arsenic pentoxide in P4_12_12, 300 K
functional: r²SCAN
median mean free path of heat carriers: 18 nm
median group speed of heat-conducting phonon modes: 3.0 km/s
τ_median of heat-conducting phonons: 6.1 ps

HfGeTe4 in Cmc2_1, 300 K
functional: r2SCAN+rVV10
median mean free path of heat carriers: 45 nm
median group speed of heat-conducting phonon modes: 1.6 km/s
τ_median of heat-conducting phonons: 26 ps

CdZnSi2As4 in I-4, 300 K
functional: r²SCAN
median mean free path of heat carriers: 250 nm
median group speed of heat-conducting phonon modes: 2.5 km/s
τ_median of heat-conducting phonons: 86 ps

ordered BaSe0.8S0.2 in Immm, 600 K
functional: r2SCAN+rVV10
median mean free path of heat carriers: 18 nm
median group speed of heat-conducting phonon modes: 1.8 km/s
τ_median of heat-conducting phonons: 9.9 ps

hafnium nitride chloride in R-3m, 600 K
functional: r2SCAN+rVV10
median mean free path of heat carriers: 15 nm
median group speed of heat-conducting phonon modes: 2.6 km/s
τ_median of heat-conducting phonons: 5.6 ps

BaCa2F6 in C2/m, 300 K
functional: r²SCAN
median mean free path of heat carriers: 8.8 nm
median group speed of heat-conducting phonon modes: 2.4 km/s
τ_median of heat-conducting phonons: 3.5 ps

Na2TeO3 in P21/c, at 300 K
functional: r²SCAN
median mean free path of heat carriers: 15 nm
median group speed of heat-conducting phonon modes: 2.4 km/s
τ_median of heat-conducting phonons: 6.3 ps

M-type LuTaO4 in C2/c, at 300 K
functional: r²SCAN
median mean free path of heat carriers: 22 nm
median group speed of heat-conducting phonon modes: 2.6 km/s
τ_median of heat-conducting phonons: 8.0 ps

NaZr2(AsO4)3 in R-3c, at 300 K
functional: r²SCAN
median mean free path of heat carriers: 5.5 nm
median group speed of heat-conducting phonon modes: 2.7 km/s
τ_median of heat-conducting phonons: 2.5 ps

Tb3CuSnS7 in P6_3, 300 K
functional: r²SCAN
median mean free path of heat carriers: 23 nm
median group speed of heat-conducting phonon modes: 1.9 km/s
τ_median of heat-conducting phonons: 12 ps

delafossite silver aluminate in R-3m, 600 K
functional: r²SCAN
median mean free path of heat carriers: 16 nm
median group speed of heat-conducting phonon modes: 5.2 km/s
τ_median of heat-conducting phonons: 3.0 ps

LaMg3Sb3 in R-3, at 300 K
functional: r2SCAN+rVV10
median mean free path of heat carriers: 75 nm
median group speed of heat-conducting phonon modes: 2.2 km/s
τ_median of heat-conducting phonons: 35 ps

magnesium germanium nitride in Cm, 300 K
functional: r²SCAN
median mean free path of heat carriers: 170 nm
median group speed of heat-conducting phonon modes: 4.5 km/s
τ_median of heat-conducting phonons: 34 ps

ScAlCO in P63mc, at 600 K
functional: r²SCAN
median mean free path of heat carriers: 21 nm
median group speed of heat-conducting phonon modes: 5.3 km/s
τ_median of heat-conducting phonons: 3.8 ps

Cu6ZrWS8 in F-43m, 300 K
functional: r²SCAN
median mean free path of heat carriers: 55 nm
median group speed of heat-conducting phonon modes: 2.2 km/s
τ_median of heat-conducting phonons: 19 ps

Zn3MnSe4 in P-43m, 300 K
functional: r²SCAN
median mean free path of heat carriers: 120 nm
median group speed of heat-conducting phonon modes: 1.9 km/s
τ_median of heat-conducting phonons: 61 ps

NaBaBi in P-62m, 300 K
functional: r2SCAN+rVV10
median mean free path of heat carriers: 25 nm
median group speed of heat-conducting phonon modes: 1.5 km/s
τ_median of heat-conducting phonons: 19 ps

indium germanate in Fd-3m, 300 K
functional: r²SCAN
median mean free path of heat carriers: 6.0 nm
median group speed of heat-conducting phonon modes: 3.6 km/s
τ_median of heat-conducting phonons: 1.5 ps

K3Ca2RuO6 in C2/m, 300 K
functional: r²SCAN
median mean free path of heat carriers: 29 nm
median group speed of heat-conducting phonon modes: 3.3 km/s
τ_median of heat-conducting phonons: 8.9 ps

La2TiS5 in Pnma, 600 K
functional: r²SCAN
median mean free path of heat carriers: 12 nm
median group speed of heat-conducting phonon modes: 2.7 km/s
τ_median of heat-conducting phonons: 3.8 ps

mullite-type LaMn2O5, 600 K
functional: r2SCAN+U
median mean free path of heat carriers: 40 nm
median group speed of heat-conducting phonon modes: 3.3 km/s
τ_median of heat-conducting phonons: 9.2 ps

Ba4Mn2O7 in Cmce, 300 K
functional: r2SCAN+U
median mean free path of heat carriers: 58 nm
median group speed of heat-conducting phonon modes: 2.6 km/s
τ_median of heat-conducting phonons: 17 ps

IrSbS4 in C2/m, 600 K
functional: r2SCAN+rVV10
median mean free path of heat carriers: 41 nm
median group speed of heat-conducting phonon modes: 3.1 km/s
τ_median of heat-conducting phonons: 12 ps

Ba2FeScO5 in P21/m, at 300 K
functional: r2SCAN+U
median mean free path of heat carriers: 19 nm
median group speed of heat-conducting phonon modes: 2.7 km/s
τ_median of heat-conducting phonons: 7.0 ps